Q: What does PBEsol+DMFT give for substitutional As on the S site (As_S) (next to 1 Mo and 2 Nb) in Nb2MoVS8 [Pmm2, No. 25] (12.5% As)?
A: The largest long-lived d-shell local moment in the paramagnetic state is 0.741 μ_B and the largest instantaneous d-shell moment m_inst is 1.902 μ_B.

Task: estimate the PBEsol+DMFT result for Pd2Ni [I4/mmm] (+2% uniaxial strain along [001]).
Answer: largest long-lived d-shell local moment in the paramagnetic state 0.733 μ_B and largest instantaneous d-shell moment m_inst 1.063 μ_B

Q: What does PBEsol+DMFT give for Ta4VC4 [I4/m, No. 87]?
A: The largest long-lived d-shell local moment in the paramagnetic state is 0.368 μ_B, the largest instantaneous d-shell moment m_inst is 1.819 μ_B and the m*/m_band is 1.205.

Q: What does PBEsol+DMFT give for CoCr2Se4 [C2/m, No. 12] (+3% biaxial strain in the (001) plane)?
A: The largest long-lived d-shell local moment in the paramagnetic state is 3.144 μ_B and the largest instantaneous d-shell moment m_inst is 3.397 μ_B.

Task: estimate the PBEsol+DMFT result for WNi7 [Fm-3m].
Answer: largest long-lived d-shell local moment in the paramagnetic state 0.451 μ_B, largest instantaneous d-shell moment m_inst 1.037 μ_B and m*/m_band 1.882

Q: What does PBEsol+DMFT give for Sc2MnVO6 [R3, No. 146]?
A: The largest long-lived d-shell local moment in the paramagnetic state is 4.734 μ_B and the largest instantaneous d-shell moment m_inst is 4.763 μ_B.

Q: What does PBEsol+DMFT give for TiCu2Al [P63/mmc, No. 194]?
A: The largest long-lived d-shell local moment in the paramagnetic state is 0.173 μ_B and the largest instantaneous d-shell moment m_inst is 1.671 μ_B.

Q: What does PBEsol+DMFT give for substitutional Mn on the Ti site (MnTi) (site 2 of 3) in Hf4Ti3C3N4 [R3m, No. 160] (16.7% Mn)?
A: The largest long-lived d-shell local moment in the paramagnetic state is 4.535 μ_B and the largest instantaneous d-shell moment m_inst is 4.583 μ_B.

Q: What does PBEsol+DMFT give for PdAu2F5 [C2/m, No. 12] (-1% uniaxial strain along [100])?
A: The largest long-lived d-shell local moment in the paramagnetic state is 1.730 μ_B and the largest instantaneous d-shell moment m_inst is 1.804 μ_B.

Task: estimate the PBEsol+DMFT result for NbInO2 [R-3m, No. 166] (on the lattice of VInO2).
Answer: largest long-lived d-shell local moment in the paramagnetic state 0.192 μ_B, largest instantaneous d-shell moment m_inst 1.562 μ_B and m*/m_band 1.168

Task: estimate the PBEsol+DMFT result for Ni4Al3 [I4/mmm, No. 139].
Answer: largest long-lived d-shell local moment in the paramagnetic state 0.078 μ_B, largest instantaneous d-shell moment m_inst 0.962 μ_B and m*/m_band 1.293